Computed values

HSE06 gives CaHoCuSe3 (space group Cmcm) (remark: 4f levels left out) a computed minimum direct band gap of 2.11 eV.

HSE06 gives TlAgMnBr4 (space group P21/m) a computed minimum direct band gap of 3.94 eV and a computed energy gap including spin-orbit interaction of 3.74 eV.